Crystal	Space group	Functional	Result
Ti₃WIr₂	P4/mmm, no. 123	PBEsol	cell volume 89.15 Å³; number of atoms in the cell 6
ScMg3	Pm-3m	r2SCAN	conventional cell volume 91.16 Å³; number of formula units Z 1; volume per atom 22.79 Å³
Mg₃Hf₅ZrN₃	Cm, no. 8	PBEsol	unit cell volume 407.9 Å³; number of formula units Z 2
KF₅	Fmm2, no. 42	vdW-DF3-opt2	volume of the unit cell (24 atoms) 350.6 Å³
CrVSe₃	P2₁/m, no. 11	r2SCAN+rVV10	unit cell volume 198.6 Å³; number of atoms in the cell 10
LiMn₃(HPO₄)₂(PO₄)	C2/c, no. 15	r2SCAN+U	cell volume V (84 atoms) 894.6 Å³
LaYCu₂	Fm3̄m, no. 225	PBEsol	unit-cell volume 347.1 Å³; number of atoms in the cell 16
KLaCu₂As₂	P3̄m1, no. 164	r2SCAN	volume of the unit cell (6 atoms) 139.1 Å³
CrMo₂Ir₆Zn₃	Cmmm, no. 65	r2SCAN	volume of the unit cell (Z = 2) 334.3 Å³
Mg₂Zr₃In₃	C222, no. 21	HSE06	conventional cell volume 359.0 Å³; number of atoms in the cell 16
CePu₄Co₃	P4/mbm, no. 127	r2SCAN	cell volume V (32 atoms) 647.7 Å³; volume per atom 20.24 Å³
C15H9F5N2O2	P-1	r2SCAN+rVV10	volume of the conventional unit cell 637.6 Å³; number of formula units Z 2
Li2VCo3O8	R3m	PBE	volume of the unit cell (hexagonal axes, 42 atoms) 395.9 Å³; volume per atom 9.426 Å³
MoN2	Fd-3m	PBEsol	cell volume V 607.7 Å³; number of atoms in the cell 24; volume per atom 25.32 Å³
Ta₃Re₃N	Fd3̄m, no. 227	r2SCAN	cell volume (112 atoms) 1653 Å³
SrCuF₄	I4/mcm, no. 140	r2SCAN	conventional cell volume 339.3 Å³; number of atoms in the cell 24
VCu₂Bi	Pmm2, no. 25	r2SCAN+rVV10	unit cell volume 1355 Å³; number of atoms in the cell 80; volume per atom 16.94 Å³
Ba₂CuTeO₆	C2/m, no. 12	r2SCAN+rVV10	unit-cell volume 558.8 Å³; number of formula units Z 4
ZnSiAs2	R3m	vdW-DF-cx	unit cell volume (hexagonal axes, Z = 3) 267.0 Å³
Li3Rh2Ga3	R3m	r2SCAN	unit cell volume (hexagonal axes, Z = 3) 322.6 Å³
ordered Cd₀.₆Hg₀.₄Se₀.₂S₀.₈	Imm2, no. 44	r2SCAN	conventional cell volume (20 atoms) 527.8 Å³; volume per atom 26.39 Å³
Ti₅N₄	I4/m, no. 87	PBEsol	cell volume 185.2 Å³; number of formula units Z 2
Ti3HgH3	Pm-3n	PBEsol	unit cell volume (14 atoms) 149.1 Å³
Y12Co5Sn	Immm	r2SCAN	unit-cell volume (36 atoms) 894.2 Å³
gold cyanide (AuCN)	P6mm, no. 183	r2SCAN+D3(BJ)	unit cell volume (Z = 1) 49.14 Å³
Ir2CuAl	Fm-3m	HSE06	cell volume V 210.0 Å³; number of formula units Z 4
wurtzite cadmium sulphide	-	HISS+SOC	unit cell volume 100.2 Å³; number of atoms in the cell 4
Cd2HgS2Se	Cm	r2SCAN	conventional cell volume 320.4 Å³; number of atoms in the cell 12
In₄O₅(NO₃)₂	C2/c, no. 15	r2SCAN+rVV10	unit cell volume (68 atoms) 926.8 Å³; volume per atom 13.63 Å³
HfZr₂NbTi₄Si₈	Pmm2, no. 25	PET-OMat-S (machine-learned potential)	unit cell volume (Z = 1) 259.7 Å³
Fe₃Ni	R3̄m, no. 166	r2SCAN+rVV10	cell volume (hexagonal axes) 136.7 Å³; number of atoms in the cell 12
Ti₄SbN₄	I4/mmm, no. 139	r2SCAN	unit cell volume (Z = 2) 216.4 Å³